| compound | space group | method | net magnetic moment [μB per formula unit] |
|---|---|---|---|
| AuAlI4 | I-4 | r2SCAN+rVV10 | 0.00 |
| t-BaSnF4 | - | r2SCAN | 0.00 |